Computed values

r2SCAN+rVV10 predicts that Rb₂SeS₂ (Cmc2₁, no. 36) has a cell volume of 603.2 Å³, a number of atoms in the cell of 20 and a volume per atom of 30.16 Å³. WC gives rock-salt tin antimonide (Fm3̄m, no. 225) a cell volume (8 atoms) of 225.8 Å³. MS1 gives CdTe₅ (P2/m, no. 10) a cell volume of 185.5 Å³ and a number of formula units Z of 1. r²SCAN predicts that Zn₃In₂S₆ (P3m1, no. 156) has a cell volume (11 atoms) of 237.4 Å³. r²SCAN predicts that calcium borohydride (Ca(BH₄)₂) (C2, no. 5) has a cell volume of 199.8 Å³ and a number of atoms in the cell of 22. GGA-PBE predicts that LaYAl₂O₆ (Imm2, no. 44) has a cell volume of 216.1 Å³ and a number of atoms in the cell of 20. r²SCAN gives SrCu₄TiO(PO₄)₄ (P42₁2, no. 90) a cell volume of 636.7 Å³, a number of formula units Z of 2 and a volume per atom of 11.79 Å³. r²SCAN gives OsSbP (P2₁/c, no. 14) a cell volume (Z = 4) of 216.4 Å³ and a volume per atom of 18.03 Å³. rev-vdW-DF2 predicts that diamond-cubic Ge (Fd-3m) has a cell volume (8 atoms) of 193.2 Å³ and a volume per atom of 24.15 Å³. r2SCAN+rVV10 gives In₂SnSe₄ (C2/m, no. 12) a cell volume of 377.3 Å³, a number of atoms in the cell of 14 and a volume per atom of 26.95 Å³. optB88-vdW gives hexagonal WC (P-6m2) a cell volume of 21.12 Å³, a number of atoms in the cell of 2 and a volume per atom of 10.56 Å³. CAM-B3LYP gives half-Heusler VCoGe a cell volume (12 atoms) of 160.5 Å³. r²SCAN predicts that TaSbO₅ (Pmc2₁, no. 26) has a cell volume (Z = 2) of 191.8 Å³ and a volume per atom of 13.70 Å³. HSE predicts that LaFe3(BO3)4 (R32) has a cell volume (hexagonal axes) of 615.6 Å³ and a number of formula units Z of 3. r²SCAN predicts that K₂Hg₃O₄ (C2/m, no. 12) has a cell volume (18 atoms) of 384.8 Å³. vdW-DF-cx gives Al₃Ge (Fm3̄m, no. 225) a cell volume (16 atoms) of 284.8 Å³. PET-OMat-S (machine-learned potential) gives RhSn₂ (Fm3̄m, no. 225) a cell volume of 263.4 Å³, a number of atoms in the cell of 12 and a volume per atom of 21.95 Å³. r²SCAN predicts that Li3CaB6C6 (P-31m) has a cell volume (16 atoms) of 151.8 Å³. r2SCAN+rVV10 gives Ba2PdUO6 (I4/m) a cell volume of 309.8 Å³, a number of atoms in the cell of 20 and a volume per atom of 15.49 Å³. r²SCAN predicts that cubic magnesium stannide has a cell volume of 310.0 Å³ and a number of atoms in the cell of 12. r²SCAN gives PdBi (P-43m) a cell volume (Z = 4) of 178.2 Å³. r²SCAN predicts that MgPb₂Hg₂Te₅ (Imm2, no. 44) has a cell volume of 796.8 Å³ and a number of atoms in the cell of 20. PET-OMat-S (machine-learned potential) predicts that MgLaCu₂ (Fm3̄m, no. 225) has a cell volume (16 atoms) of 327.0 Å³ and a volume per atom of 20.44 Å³. r²SCAN predicts that SrTi2Bi2O (P4/mmm) has a cell volume (Z = 1) of 139.1 Å³.